When langasite-type Ba<sub>3</sub>Ga<sub>3</sub>TaSi<sub>2</sub>O<sub>14</sub> (calculated at 300 K) is calculated with r2SCAN, the cubic forces at classical thermal displacements percent of harmonic is 15, the four phonon percent of heat carrying phonons scattering is 8 and the tunnelling percent of conductivity is 13. We ran r2SCAN on pyrochlore Tm<sub>2</sub>Ru<sub>2</sub>O<sub>7</sub> (calculated at 600 K) and found that its cubic forces at classical thermal displacements percent of harmonic is 19, its four phonon percent of heat carrying phonons scattering is 13 and its tunnelling percent of conductivity is 25. We ran r2SCAN on MgZn<sub>3</sub>S<sub>4</sub> [P-43m, no. 215] (calculated at 300 K) and found that its cubic forces at classical thermal displacements percent of harmonic is 20, its four phonon percent of heat carrying phonons scattering is 12 and its tunnelling percent of conductivity is 1. We ran r2SCAN on Gd2WO6 [P2/c] (at 600 K) and found that its cubic forces at classical thermal displacements percent of harmonic is 19, its four phonon percent of heat carrying phonons scattering is 8 and its tunnelling percent of conductivity is 28. When Cu<sub>2</sub>HgSiTe<sub>3</sub>Se [Cm, no. 8] (calculated at 300 K) is calculated with r2SCAN+rVV10, the cubic forces at classical thermal displacements percent of harmonic is 23, the four phonon percent of heat carrying phonons scattering is 22 and the tunnelling percent of conductivity is 5. We ran r2SCAN on KVO<sub>2</sub>(SO<sub>4</sub>) [P2<sub>1</sub>2<sub>1</sub>2<sub>1</sub>, no. 19] (calculated at 300 K) and found that its cubic forces at classical thermal displacements percent of harmonic is 14. When Mg<sub>3</sub>Ta<sub>2</sub>O<sub>8</sub> [C2/c, no. 15] (calculated at 300 K) is calculated with r2SCAN, the cubic forces at classical thermal displacements percent of harmonic is 16, the four phonon percent of heat carrying phonons scattering is 5 and the tunnelling percent of conductivity is 10. We ran r2SCAN+U on Co<sub>2</sub>O<sub>3</sub> [Pbca, no. 61] (calculated at 300 K) and found that its cubic forces at classical thermal displacements percent of harmonic is 10, its four phonon percent of heat carrying phonons scattering is 1 and its tunnelling percent of conductivity is 1. We ran r2SCAN on Ti<sub>2</sub>Ru<sub>3</sub>As<sub>2</sub> [R3m, no. 160] (calculated at 600 K) and found that its cubic forces at classical thermal displacements percent of harmonic is 19, its four phonon percent of heat carrying phonons scattering is 10 and its tunnelling percent of conductivity is 4. When Zn2InCr3S8 [R-3m] (at 300 K) is calculated with r2SCAN, the cubic forces at classical thermal displacements percent of harmonic is 17, the four phonon percent of heat carrying phonons scattering is 5 and the tunnelling percent of conductivity is 2. When IrSiSe [P2<sub>1</sub>/c, no. 14] (calculated at 600 K) is calculated with r2SCAN, the cubic forces at classical thermal displacements percent of harmonic is 17, the four phonon percent of heat carrying phonons scattering is 4 and the tunnelling percent of conductivity is 1. We ran r2SCAN on Sr4Ru4O11 [P1] (at 300 K) and found that its cubic forces at classical thermal displacements percent of harmonic is 19, its four phonon percent of heat carrying phonons scattering is 14 and its tunnelling percent of conductivity is 35. We ran r2SCAN on ZnCoON [P4/nmm, no. 129] (calculated at 300 K) and found that its cubic forces at classical thermal displacements percent of harmonic is 20, its four phonon percent of heat carrying phonons scattering is 11 and its tunnelling percent of conductivity is 1. When Sr2V2O7 [C2/m] (at 300 K) is calculated with r2SCAN, the cubic forces at classical thermal displacements percent of harmonic is 15. When BiTeI [P3m1] (at 600 K) is calculated with r2SCAN+rVV10, the cubic forces at classical thermal displacements percent of harmonic is 29, the four phonon percent of heat carrying phonons scattering is 18 and the tunnelling percent of conductivity is 4. We ran r2SCAN on Tb<sub>2</sub>CuGe<sub>4</sub>O<sub>12</sub> [P-1, no. 2] (calculated at 600 K) and found that its cubic forces at classical thermal displacements percent of harmonic is 21, its four phonon percent of heat carrying phonons scattering is 24 and its tunnelling percent of conductivity is 26. We ran r2SCAN on BaZnBe<sub>2</sub>(BO<sub>3</sub>)<sub>2</sub>F<sub>2</sub> [P-3, no. 147] (calculated at 600 K) and found that its cubic forces at classical thermal displacements percent of harmonic is 19, its four phonon percent of heat carrying phonons scattering is 13 and its tunnelling percent of conductivity is 21. When AuO [C2/c, no. 15] (calculated at 600 K) is calculated with r2SCAN, the cubic forces at classical thermal displacements percent of harmonic is 21, the four phonon percent of heat carrying phonons scattering is 15 and the tunnelling percent of conductivity is 3. When K3Ca2UO6 [C2/m] (at 300 K) is calculated with r2SCAN+U, the cubic forces at classical thermal displacements percent of harmonic is 17, the four phonon percent of heat carrying phonons scattering is 6 and the tunnelling percent of conductivity is 5. We ran r2SCAN+U on MnGe<sub>2</sub>O<sub>6</sub> [P4<sub>2</sub>/mnm, no. 136] (calculated at 300 K) and found that its cubic forces at classical thermal displacements percent of harmonic is 12, its four phonon percent of heat carrying phonons scattering is 3 and its tunnelling percent of conductivity is 1. When YScN<sub>2</sub> [R-3m, no. 166] (calculated at 300 K) is calculated with r2SCAN, the cubic forces at classical thermal displacements percent of harmonic is 11, the four phonon percent of heat carrying phonons scattering is 6 and the tunnelling percent of conductivity is 2. We ran r2SCAN on rhombohedral NdOF [R-3m] (at 300 K) and found that its cubic forces at classical thermal displacements percent of harmonic is 16, its four phonon percent of heat carrying phonons scattering is 4 and its tunnelling percent of conductivity is 3. We ran r2SCAN+rVV10 on LiCdSb [F-43m] (at 300 K) and found that its cubic forces at classical thermal displacements percent of harmonic is 27, its four phonon percent of heat carrying phonons scattering is 17 and its tunnelling percent of conductivity is 2. When MgGa<sub>2</sub>SiAs<sub>4</sub> [I-42m, no. 121] (calculated at 600 K) is calculated with r2SCAN, the cubic forces at classical thermal displacements percent of harmonic is 24, the four phonon percent of heat carrying phonons scattering is 16 and the tunnelling percent of conductivity is 1.